DFT results

r2SCAN meta-GGA gives AsCuIn₂S₂ in I-4m2, #119 an elastic tensor component C11 of 115 GPa, an elastic tensor component C12 of 32.9 GPa, an elastic tensor component C13 of 55.0 GPa, an elastic tensor component C33 of 84.1 GPa, an elastic tensor component C44 of 35.0 GPa and an elastic tensor component C66 of 16.4 GPa.

r²SCAN+rVV10 shifted to the HSE06 gap gives C₇H₁₀B₂O₅ in P-1, #2 an absorption threshold for vertical transitions at α = 1 μm⁻¹ of 4.63 eV, a computed absorption onset relative to the band gap of 0.03 eV, an absorption threshold for vertical transitions at α = 10 μm⁻¹ of 4.68 eV, a coefficient of direct absorption for 589 nm light of 0.00 per μm and a limiting efficiency of a 0.5-micrometre-thick solar cell based on the direct absorption spectrum of 0.0 %.

PBE0 predicts that alpha-Bi₂Mg₃ in P-3m1, #164 has a second-order elastic constant C33 of 76.6 GPa, a second-order elastic constant C44 of 13.2 GPa and a second-order elastic constant C66 of 16.8 GPa.

r2SCAN meta-GGA gives Au₂Ga₂Ni₃ in R-3m, #166 a reflectance dip wavelength of 460 nm and a reflectivity at the bottom of the spectral dip of 39 %.

r²SCAN + SOC gives Li2CaOsO6 in P21/c a hole-band spin splitting of 0.00 meV, a valence-band spin-splitting strength αv of 0.00 eV Å, a conduction-band spin splitting of 0.00 meV and a SOC-induced spin-splitting parameter α (conduction band) of 0.00 eV Å.

r2SCAN meta-GGA predicts that La₃O₂₄Y₁₃ in C2, #5 (for T = 600 K) has a cutoff frequency for 50% of the phonon heat transport in 100 nm grains of 63 1/cm and a cutoff frequency for 90% of the phonon heat transport in 100 nm grains of 144 1/cm.

r2SCAN meta-GGA gives the Ga₂Ir₃Y (11-21) surface in P6/mmm, #191 (terminated by half a layer of Ir, with YIr₂Ga₂ beneath) a surface energy γ of 1.7 J/m^2.

r²SCAN+rVV10 gives C₁₂H₃₂Cl₂MgN₄O₆ in P-1, #2 an electron DOS effective mass of 2.6 m_e, an effective density of states for electrons at T = 300 K of 1e+20 cm⁻³, a CB1–CB2 separation of 0.16 eV, an effective mass (holes) of 13 m_e, a density-of-states mass md* for holes of 11 m_e and a Nv at 300 K of 8.7e+20 cm⁻³.